DFT-r2SCAN gives TaPd<sub>6</sub>Zn (P4/mmm) a V/N of 14.9 Å³/atom.
r2SCAN+rVV10 shifted to the HSE06 gap gives C<sub>18</sub>H<sub>10</sub>Cl<sub>4</sub>N<sub>2</sub> (P-1) a direct-transition absorption onset at α = 1 × 10⁴ cm⁻¹ of 3.69 eV, a calculated blueshift of the absorption onset from the bandgap of 0.01 eV, a direct-transition absorption onset at α = 10 × 10⁴ cm⁻¹ of 4.16 eV, an optical absorption coefficient for vertical transitions at a wavelength of 589 nm of 0.00 per μm and a η<sub>max</sub> of an ideal 0.5 μm thick solar cell (direct transitions only) of 0.6 %.
r2SCAN+rVV10 predicts that YInTeS (R3m) has an average Bader volume of Y of 15.5 Å³, an average Bader volume of In of 30.8 Å³, an average Bader volume of Te of 39.8 Å³ and an average Bader volume of S of 32.9 Å³.
DFT-r2SCAN gives TiTa<sub>4</sub>Nb<sub>5</sub> (P4/mmm) an average net Bader charge per Ti atom of 0.78 e, an average net Bader charge per Ta atom of -0.13 e and an average net Bader charge per Nb atom of -0.05 e.
r2SCAN + spin-orbit coupling predicts that holes in KBiS2 (R-3m) (remark: The undoped crystal's own electrons and holes change the coefficient by 10 μV/K or more up to 10¹⁸ per cm³ at 900 K, and the second set's often at heavier doping and lower temperature too. Those values hang on the gap, and on giving electrons and holes the same relaxation time. r2SCAN usually makes a gap too narrow. HSE06 gives these bands a gap of 1.54 eV) has a maximum PF/τ at room temperature of 65 ×10¹⁰ W/(m K² s), a maximum PF/τ at 600 K of 83 ×10¹⁰ W/(m K² s) and a maximum PF/τ at 900 K of 85 ×10¹⁰ W/(m K² s).
SevenNet-0 (machine-learned potential) predicts that Ta3Pd2 (I4/mmm) (+1% biaxial strain in the (001) plane) has a lowest zone-center optical phonon frequency (negative if imaginary) of 75.64 cm⁻¹.
DFT-r2SCAN gives RbCuF3 (I4/mcm) an effective mass of electrons in the (001) plane of 9.6 m_0 and an electron effective mass along the c axis of 1.5 m_0.
DFT-r2SCAN predicts that the (1 0 0) surface of L21 Cu<sub>2</sub>MnAl (a half layer of Cu termination above MnAl) has a scalar surface stress ½ Tr f (positive if tensile) of 1.0 N/m.
DFT-r2SCAN predicts that La<sub>2</sub>Au<sub>3</sub>Ge<sub>5</sub> (Ibam) has a shortest Au–Ge bond length of 2.50 Å and a shortest La–Ge bond length of 3.31 Å.
DFT-r2SCAN gives KMoSbO<sub>5</sub> (P2<sub>1</sub>/c) a stiffness coefficient c<sub>44</sub> of 19.7 GPa, a stiffness coefficient c<sub>55</sub> of 19.7 GPa, a stiffness coefficient c<sub>66</sub> of 19.1 GPa, a stiffness coefficient c<sub>15</sub> of -0.4 GPa, a stiffness coefficient c<sub>25</sub> of 2.0 GPa and a stiffness coefficient c<sub>35</sub> of -2.2 GPa.
DFT-r2SCAN gives BaEuCu<sub>2</sub>Se<sub>2</sub>F<sub>2</sub> (P4mm) a net magnetization of 0.88 μB per atom.
DFT-r2SCAN predicts that Sr6CdSn(BO3)6 (R-3) (remark: without LO-TO splitting) has a highest phonon wavenumber at q = 0 (without LO–TO splitting) of 1336 cm⁻¹.
DFT-r2SCAN predicts that Rh<sub>2</sub>AuZn<sub>3</sub> (Cmmm) has a rhodium 4d occupation number per atom of 8.8, an occupied Rh 4d band center relative to the Fermi level of -2.16 eV, a gold 5d occupation number per atom of 9.8, an occupied Au 5d band center relative to the Fermi level of -5.23 eV, a zinc 3d occupation number per atom of 10 and an occupied Zn 3d band center relative to the Fermi level of -7.20 eV.
DFT-r2SCAN gives In2PaVO8 (Cmmm) a CBM effective mass of 2.10 m_0.
DFT-r2SCAN predicts that YScMgAl (F-43m) has a shortest Sc–Al bond length of 3.10 Å, a shortest Sc–Mg bond length of 3.10 Å and a shortest Y–Mg bond length of 3.10 Å.
DFT-r2SCAN gives Y<sub>2</sub>Pd<sub>5</sub>Ga (I4mm) an yttrium 4d occupation number per atom of 1.9, an occupied Y 4d band center relative to the Fermi level of -3.25 eV, a palladium 4d occupation number per atom of 9.3, an occupied Pd 4d band center relative to the Fermi level of -3.38 eV, a gallium 4s occupation number per atom of 1.2 and an occupied Ga 4s band center relative to the Fermi level of -6.69 eV.
vdW-DF2 gives pyrophanite (manganese titanate) (remark: doubtful: it includes the strain energy of another functional's geometry) an E<sub>f</sub> of -2.90 eV per atom. As measured, MnTiO3 (R-3) has a formation enthalpy of -1358.5 kJ/mol (298 K).
DFT-r2SCAN predicts that the (0 1 0) surface of Ba<sub>2</sub>CaMoO<sub>6</sub> (C2/m) (8.8 Å film) has a surface EA of 3.11 eV.
r2SCAN with HSE06 band edges predicts that a Ba self-interstitial in barium tetragermanate-type BaSi<sub>4</sub>O<sub>9</sub> (P321) (remark: further charges may be stable) has an ε(1+/0) − E<sub>v</sub> of 6.14 eV and an E<sub>c</sub> − ε(1+/0) of 0.31 eV.
r2SCAN+rVV10 predicts that BiAsSe3 (R3m) has a m<sub>e</sub>* (DOS) of 0.25 m_0, an effective density of states for electrons at room temperature of 3.1e+18 cm⁻³, an energy separation to the next conduction band of 0.75 eV, a hole eff. mass of 0.49 m_0, a valence band DOS mass of 1.2 m_0 and an effective valence band density of states (300 K) of 3.4e+19 cm⁻³.
DFT-r2SCAN gives BaHo<sub>2</sub>ZnO<sub>5</sub> (Pnma) a barium 5p occupation number per atom of 5.9, a barium 5p band centre (filled states only, valence band top at zero) of -11.37 eV, a holmium 5d occupation number per atom of 1.3, a holmium 5d band centre (filled states only, valence band top at zero) of -2.92 eV, a zinc 3d occupation number per atom of 9.9 and a zinc 3d band centre (filled states only, valence band top at zero) of -5.14 eV.
r2SCAN with HSE06 band edges predicts that Ga vacancy in Ga4As3P (P-43m) has an E<sub>ZPL</sub> (electron capture, initial charge -2) of 0.87 eV, a reorganisation energy λ for electron capture by a centre of charge -2 of 0.18 eV, a ⟨ħω⟩ (e⁻ capture, initial q = -2) of 21 meV, a lower bound on the Huang–Rhys factor S for electron capture in charge state -2 of 8.6, a classical energy barrier to non-radiative electron capture by the defect in charge state -2 of 0.65 eV and an E<sub>em</sub> (radiative e⁻ capture, initial charge -2) of 0.69 eV.
DFT-HSE06 predicts that Fe5W3 (R32) has a lowest zone-center optical phonon frequency (negative if imaginary) of 101.8 cm⁻¹.
r2SCAN with HSE06 band edges predicts that Ta on the Ga site in indium gallium zinc oxide (ZnInGaO<sub>4</sub>) (R3m) (in the growth that favours it most) (remark: further charges may be stable) has a defect formation energy at the valence band maximum (q = +2) of -4.03 eV and a defect formation energy at the valence band maximum (q = 0) of 1.85 eV.
DFT-r2SCAN gives the (1 0 0) surface of Hf<sub>2</sub>Sn (I4/mcm) (13.6 Å film) a surface energy per unit area of 2.08 J/m^2.
DFT-r2SCAN gives MgSO4 (Cmcm) (at 300 K) a lattice thermal conductivity of 9.2 W/mK, a k<sub>L</sub> (no isotope scattering) of 9.3 W/mK, a lattice thermal conductivity of a polycrystal with 100 nm grains of 7.0 W/mK, a lattice thermal diffusivity (D<sub>lat</sub>) of 3.9 mm²/s, a heat capacity at constant volume (C<sub>v</sub>) of 2.37 MJ/(m³ K) and an anharmonic linewidth/frequency (heat-capacity-weighted, %) of 1.5.
GW (G0W0@HSE06) predicts that Cs<sub>3</sub>RhF<sub>6</sub> (R-3) has a calculated band gap of 6.97 eV.
TM gives Sc<sub>3</sub>Pd<sub>4</sub>Zn<sub>2</sub> (C2/m) (remark: doubtful: the cell isn't fully relaxed) a calculated band gap of 0.00 eV.
DFT-r2SCAN gives CaPtIrO<sub>6</sub> (P-31c) (at 300 K) a median MFP of heat-carrying phonons of 35 nm, a median group speed of heat-conducting phonon modes of 2.4 km s⁻¹ and a τ<sub>median</sub> of heat-conducting phonons of 15 ps.
Boltzmann equation in the hybrid HSE06 predicts that PbZn2O4 (Imma) has a κ<sub>C</sub>/(κ<sub>P</sub> + κ<sub>C</sub>) at room temperature (phonon BTE, HSE06) of 5.00 %, a ratio of largest to smallest principal lattice thermal conductivity at room temperature from the phonon Boltzmann equation at the HSE06 level of 1.12, a LTC in the most thermally resistive direction at room temperature from the phonon Boltzmann equation at the HSE06 level of 7.94 W/mK, a mean ratio of phonon linewidth to phonon frequency at room temperature from the Boltzmann equation with HSE06 force constants of 3.40 %, a direction-averaged lattice thermal conductivity κ<sub>lat</sub> at room temperature from the HSE06 phonon BTE of 8.52 W/mK and an isotropically averaged κ<sub>ph</sub> for 20 nm grains at room temperature at the HSE06 level of 2.61 W/mK.
r2SCAN with HSE06 band edges gives an O monovacancy in KBaYSi<sub>2</sub>O<sub>7</sub> (P2<sub>1</sub>/c) (site 4e at 0.18 0.7 0.76, in the growth that favours it most) (remark: further charges may be stable) a defect formation energy at the valence band maximum (q = +2) of -4.86 eV, a defect formation energy at the valence band maximum (q = +1) of -1.64 eV and a defect formation energy at the valence band maximum (q = 0) of 0.69 eV.
DFT-r2SCAN gives K<sub>2</sub>Zn(SO<sub>4</sub>)<sub>2</sub>·6H<sub>2</sub>O (P2<sub>1</sub>/c) an E_above_hull of 0.0 meV atom⁻¹, an atomisation energy per atom of 3.87 eV per atom and a density of 2.28 g/cm³. Experimentally, K2Zn(SO4)2·6H2O (P21/c) has a density of 2.2458 g/cm³ (293 K).